Computed values

| Compound | Symmetry | Method | Interband ε2 (3 eV) | Interband ε2 (5 eV) |
|---|---|---|---|---|
| tetragonal Cu12 Ga1 Ge3 | P4/mmm | DFT (r2SCAN) | 8.1 | 7.1 |
| orthorhombic Cu1 Ge2 La1 | Cmcm | DFT (r2SCAN) | 14 | 8.5 |